DFT results

Task: estimate the r²SCAN result for ZnScY$_{2}$ (Imm2).
Answer: energy above the ground-state hull 46 meV atom⁻¹, atomization energy per atom 3.60 eV/atom, total density of states (TDOS) at E$_{F}$ 0.95 per eV per atom, bare Sommerfeld coefficient 8.96 mJ/(mol K²) and volumetric mass density 4.65 g cm⁻³

Q: What does r²SCAN give for Au$_{4}$Hf$_{3}$Si$_{2}$ (P-62m)?
A: The energy above the ground-state hull is 52 meV atom⁻¹, the atomization energy per atom is 5.25 eV/atom, the total density of states (TDOS) at E$_{F}$ is 0.33 per eV per atom, the bare Sommerfeld coefficient is 7.02 mJ/(mol K²), the volumetric mass density is 14.36 g cm⁻³ and the formation energy with SOC is -0.605 eV/atom.

Q: What does r²SCAN give for Nb$_{2}$S$_{3}$ (C2/m)?
A: The energy above the ground-state hull is 76 meV atom⁻¹, the atomization energy per atom is 5.61 eV/atom, the total density of states (TDOS) at E$_{F}$ is 0.36 per eV per atom, the bare Sommerfeld coefficient is 4.25 mJ/(mol K²) and the volumetric mass density is 5.19 g cm⁻³.
Experiment gives Nb2S3 (phase not stated) a density of 5.9 g/cm³ (pycnometry).

Task: estimate the r²SCAN result for RhGaO$_{4}$ (P2$_{1}$/c).
Answer: energy above the ground-state hull 96 meV atom⁻¹, atomization energy per atom 4.53 eV/atom, total density of states (TDOS) at E$_{F}$ 0.11 per eV per atom, bare Sommerfeld coefficient 1.50 mJ/(mol K²) and volumetric mass density 6.39 g cm⁻³

Q: What does r²SCAN give for Ir$_{2}$Ni$_{3}$Sr (Cmcm)?
A: The energy above the ground-state hull is 86 meV atom⁻¹, the atomization energy per atom is 5.10 eV/atom, the total density of states (TDOS) at E$_{F}$ is 0.91 per eV per atom, the bare Sommerfeld coefficient is 12.84 mJ/(mol K²), the volumetric mass density is 10.65 g cm⁻³ and the formation energy with SOC is -0.112 eV/atom.

Task: estimate the r²SCAN result for InRhFeTi (F-43m).
Answer: energy above the ground-state hull 115 meV atom⁻¹, atomization energy per atom 4.67 eV/atom, total density of states (TDOS) at E$_{F}$ 0.62 per eV per atom, bare Sommerfeld coefficient 5.80 mJ/(mol K²) and volumetric mass density 8.81 g cm⁻³

Task: estimate the r²SCAN result for GaNi$_{2}$Se$_{2}$S (Cc).
Answer: energy above the ground-state hull 71 meV atom⁻¹, atomization energy per atom 3.83 eV/atom, total density of states (TDOS) at E$_{F}$ 0.10 per eV per atom, bare Sommerfeld coefficient 1.38 mJ/(mol K²) and volumetric mass density 5.30 g cm⁻³

Q: What does r²SCAN give for Sc$_{6}$AsP$_{3}$S$_{2}$ (C2/m)?
A: The energy above the ground-state hull is 5 meV atom⁻¹, the atomization energy per atom is 5.46 eV/atom, the total density of states (TDOS) at E$_{F}$ is 0.28 per eV per atom, the bare Sommerfeld coefficient is 7.9 mJ/(mol K²) and the volumetric mass density is 3.70 g cm⁻³.

Q: What does r²SCAN give for CoTeS$_{2}$ (R-3m)?
A: The energy above the ground-state hull is 90 meV atom⁻¹, the atomization energy per atom is 3.48 eV/atom, the total density of states (TDOS) at E$_{F}$ is 0.35 per eV per atom, the bare Sommerfeld coefficient is 3.32 mJ/(mol K²), the volumetric mass density is 5.43 g cm⁻³ and the formation energy with SOC is -0.258 eV/atom.

Q: What does r²SCAN give for Y$_{4}$CPSe$_{2}$ (P2/m)?
A: The energy above the ground-state hull is 17 meV atom⁻¹, the atomization energy per atom is 5.78 eV/atom, the total density of states (TDOS) at E$_{F}$ is 0.23 per eV per atom, the bare Sommerfeld coefficient is 4.40 mJ/(mol K²) and the volumetric mass density is 5.28 g cm⁻³.

Q: What does r²SCAN give for Ni$_{6}$Yb$_{3}$Si$_{2}$ (Im-3m)?
A: The energy above the ground-state hull is 0.0 meV atom⁻¹, the atomization energy per atom is 4.49 eV/atom, the total density of states (TDOS) at E$_{F}$ is 1.13 per eV per atom, the bare Sommerfeld coefficient is 29.3 mJ/(mol K²), the volumetric mass density is 9.45 g cm⁻³ and the formation energy with SOC is -0.574 eV/atom.

Task: estimate the r²SCAN result for ScYCTe (P6$_{3}$mc).
Answer: energy above the ground-state hull 63 meV atom⁻¹, atomization energy per atom 5.54 eV/atom, total density of states (TDOS) at E$_{F}$ 0.14 per eV per atom, bare Sommerfeld coefficient 1.36 mJ/(mol K²), volumetric mass density 5.58 g cm⁻³ and formation energy with SOC -1.030 eV/atom

Q: What does r²SCAN give for Mg7Ag5In (Imm2)?
A: The energy above the ground-state hull is 71 meV atom⁻¹, the atomization energy per atom is 2.33 eV/atom, the total density of states (TDOS) at E$_{F}$ is 0.24 per eV per atom, the bare Sommerfeld coefficient is 7.3 mJ/(mol K²) and the volumetric mass density is 5.25 g cm⁻³.

Q: What does r²SCAN give for Au$_{4}$Pd$_{4}$Mg (I4/mmm)?
A: The energy above the ground-state hull is 10 meV atom⁻¹, the atomization energy per atom is 3.84 eV/atom, the total density of states (TDOS) at E$_{F}$ is 0.32 per eV per atom, the bare Sommerfeld coefficient is 6.84 mJ/(mol K²), the volumetric mass density is 14.17 g cm⁻³ and the formation energy with SOC is -0.309 eV/atom.

Q: What does r²SCAN give for La2CoAgGa (P4/mmm)?
A: The energy above the ground-state hull is 125 meV atom⁻¹, the atomization energy per atom is 3.92 eV/atom, the total density of states (TDOS) at E$_{F}$ is 0.85 per eV per atom, the bare Sommerfeld coefficient is 10.00 mJ/(mol K²) and the volumetric mass density is 6.74 g cm⁻³.

Q: What does r²SCAN give for Ga$_{8}$Fe$_{9}$Sc$_{2}$ (R-3m)?
A: The energy above the ground-state hull is 3 meV atom⁻¹, the atomization energy per atom is 4.12 eV/atom, the total density of states (TDOS) at E$_{F}$ is 0.40 per eV per atom, the bare Sommerfeld coefficient is 17.9 mJ/(mol K²) and the volumetric mass density is 7.07 g cm⁻³.

Q: What does r²SCAN give for Al$_{4}$La$_{3}$Si$_{2}$ (C2/m)?
A: The energy above the ground-state hull is 10 meV atom⁻¹, the atomization energy per atom is 4.61 eV/atom, the total density of states (TDOS) at E$_{F}$ is 0.33 per eV per atom, the bare Sommerfeld coefficient is 7.11 mJ/(mol K²) and the volumetric mass density is 4.48 g cm⁻³.

Q: What does r²SCAN give for Rh$_{3}$Sr$_{2}$Ge$_{2}$ (Pmma)?
A: The energy above the ground-state hull is 70 meV atom⁻¹, the atomization energy per atom is 4.59 eV/atom, the total density of states (TDOS) at E$_{F}$ is 0.50 per eV per atom, the bare Sommerfeld coefficient is 8.19 mJ/(mol K²) and the volumetric mass density is 6.87 g cm⁻³.

Q: What does r²SCAN give for In$_{3}$AuSr$_{4}$ (P4/mmm)?
A: The energy above the ground-state hull is 46 meV atom⁻¹, the atomization energy per atom is 2.81 eV/atom, the total density of states (TDOS) at E$_{F}$ is 0.54 per eV per atom, the bare Sommerfeld coefficient is 10.16 mJ/(mol K²), the volumetric mass density is 5.81 g cm⁻³ and the formation energy with SOC is -0.584 eV/atom.

Q: What does r²SCAN+rVV10 give for IrSrBaSi (R3m)?
A: The energy above the ground-state hull is 55 meV atom⁻¹, the atomization energy per atom is 4.70 eV/atom, the total density of states (TDOS) at E$_{F}$ is 0.89 per eV per atom, the bare Sommerfeld coefficient is 8.40 mJ/(mol K²), the volumetric mass density is 5.64 g cm⁻³ and the formation energy with SOC is -0.549 eV/atom.

Q: What does r²SCAN give for AlGa$_{4}$Cu$_{3}$Y$_{2}$ (P-4m2)?
A: The energy above the ground-state hull is 16 meV atom⁻¹, the atomization energy per atom is 4.02 eV/atom, the total density of states (TDOS) at E$_{F}$ is 0.32 per eV per atom, the bare Sommerfeld coefficient is 7.5 mJ/(mol K²) and the volumetric mass density is 6.52 g cm⁻³.

Task: estimate the r²SCAN+U+rVV10 result for MnCu$_{2}$Cs$_{3}$Cl$_{9}$ (P-3m1).
Answer: energy above the ground-state hull 41 meV atom⁻¹, total density of states (TDOS) at E$_{F}$ 0.16 per eV per atom, bare Sommerfeld coefficient 5.7 mJ/(mol K²) and volumetric mass density 4.10 g cm⁻³

Q: What does r²SCAN give for ScRhPtSn (I-4m2)?
A: The energy above the ground-state hull is 57 meV atom⁻¹, the atomization energy per atom is 5.53 eV/atom, the total density of states (TDOS) at E$_{F}$ is 0.26 per eV per atom, the bare Sommerfeld coefficient is 2.48 mJ/(mol K²), the volumetric mass density is 11.36 g cm⁻³ and the formation energy with SOC is -0.912 eV/atom.

Q: What does r²SCAN give for In$_{2}$Pd$_{8}$Fe (Immm)?
A: The energy above the ground-state hull is 91 meV atom⁻¹, the atomization energy per atom is 4.16 eV/atom, the total density of states (TDOS) at E$_{F}$ is 0.57 per eV per atom, the bare Sommerfeld coefficient is 14.7 mJ/(mol K²) and the volumetric mass density is 10.51 g cm⁻³.